* double perovskite La2ZnIrO6: DFT-HSE06 calculated E_gap 1.42 eV
* antiperovskite Ce3AlN (Pm-3m): DFT-r2SCAN real dielectric function ε_1(633 nm) -5.7, imaginary part of the dielectric function at 633 nm 18
* Ti4MnCr (Cmme), 2 + 2 superlattice: r²SCAN+SOC near-Fermi-level density of states (DOS, window half-width ≈ 0.4 eV) 1.064 states/eV per atom, maximum atom-resolved spin moment 2.529 μB, largest orbital moment magnitude on any atom 0.014 μB
* LiHTe (Pmc21), +1.5% biaxial strain in the (100) plane: rev-vdW-DF2 calculated E_gap 1.88 eV
* HgCd2SeS2 (Cmc21): r²SCAN+rVV10 with HSE06 band edges p-type pinning level above the valence band edge 0.08 eV, E_C − E_F at the n-type dopability limit -0.51 eV
* Cs2AuBr7 (I4/mmm), (100) face, 15.9 Å film: DFT-PBEsol surface energy per unit area 0.10 J m-2
* Ca2Ir2ZnIn3 (Cm): DFT-r2SCAN stiffness coefficient c46 2.3 GPa
* IrGa4Al (I4/mcm): DFT-r2SCAN bulk modulus B_0 111 GPa
* a-As0.37Sb0.22Te0.41: r²SCAN+rVV10 (remark: a learned potential made the glass; this method failed its lab check; its conductivities tend to be low) thermal conductivity at 600 K from Allen-Feldman theory 0.144 W m⁻¹ K⁻¹
* CoFeBrCl4 (C2/m): r²SCAN+U+rVV10 magnetic transition temperature (MFA) 199 K, Weiss temperature θ_W -213 K, spin-wave bandwidth 31 meV, fastest spin-wave speed 8.0 km/s
* hexagonal TaS2(0001) on cubic ScF3(110): r²SCAN+rVV10 with HSE06 band edges (remark: this method failed a lab check: a barrier's change between two metals on one substrate) Schottky barrier height for electrons 2.91 eV, Schottky barrier height for holes 5.88 eV
* K2SnS3 (P-1): r²SCAN+rVV10 effective electron mass at 17° to the [01−1] direction 0.44 m_e, effective electron mass at 21° to the [1−1−1] direction 0.51 m_e, electron effective mass in a direction tilted 20 degrees from the a axis 0.57 m_e
* Y3RuB7 (Cmcm): DFT-r2SCAN bulk modulus B_0 177 GPa
* CaFeZr2N4 (Cmcm): DFT-r2SCAN ħω_p 1.92 eV, r.m.s. Fermi speed 2.53 ×10⁵ m/s, ρ_0λ product 36.4 ×10⁻¹⁶ Ω m², lowest Drude plasma frequency 1.36 eV, ω_p,max 2.41 eV, ρ × λ (best axis) 26.4 ×10⁻¹⁶ Ω m²
* NiSi2 (Fm-3m), -1.5% biaxial strain in the (001) plane: SevenNet-l3i5 (machine-learned potential) (remark: without LO-TO splitting) highest optical phonon frequency at Γ 289 1/cm
* Ti3VMo4Pd4 (I4mm): vdW-DF2 near-Fermi-level density of states (DOS, window half-width ≈ 0.4 eV) 0.697 states/eV per atom
* ScTaP (Pnma), at 300 K: DFT-r2SCAN third-order force as a percentage of the second-order force for classical thermal displacements 12, percent of heat-carrying phonon scattering due to four-phonon processes 2, coherence contribution to lattice thermal conductivity in percent 1
* CaAgSb (P63mc): r²SCAN+rVV10 (remark: without LO-TO splitting) highest optical phonon frequency at Γ 223 1/cm
* SrCa2YPd (P4/mmm), neutral Ca vacancy (site 2 of 2), 30-atom cell, from the pure elements: WC (remark: doubtful: it includes the strain energy of another functional's geometry) formation energy E_f 1.54 eV
* C16H12N4O22Rb2U (P-1): r²SCAN+U carbon 2p occupation number per atom 2.0, occupied C 2p band centre relative to the VBM -5.46 eV, oxygen 2p occupation number per atom 4.7, occupied O 2p band centre relative to the VBM -3.08 eV, nitrogen 2p occupation number per atom 3.3, occupied N 2p band centre relative to the VBM -3.88 eV
* Sr6SnO8 (Fm-3m), Mn substitutional on Sn (MnSn): r²SCAN with HSE06 band edges (remark: further charges may be stable) number of unpaired electrons per defect of charge +1 2, number of unpaired electrons per defect of charge 0 3
* Y4PTeS2 (P2/m): DFT-r2SCAN imaginary dielectric function ε_2 (interband only) at 3 eV 4.0, imaginary dielectric function ε_2 (interband only) at 5 eV 7.6
* Rb3Ce3GeS8 (R-3m): r²SCAN+rVV10 V_zz(Rb) -5.63 ×10²¹ V/m², electric field gradient asymmetry η at the rubidium nucleus 0.46, Rb quadrupolar coupling constant C_Q (absolute value) 18.2 MHz, highest nuclear quadrupole resonance frequency of rubidium 9.40 MHz, V_zz(Ge) -1.31 ×10²¹ V/m², electric field gradient asymmetry η at the germanium nucleus 0.00
* ordered Ta0.5Nb0.5W (F-43m), Zr substitutional on Ta (ZrTa), 25% Zr: PBEsol+DMFT largest lasting magnetic moment of any d shell in the paramagnetic regime 0.102 μB, maximum instantaneous local moment of a d shell 1.715 μB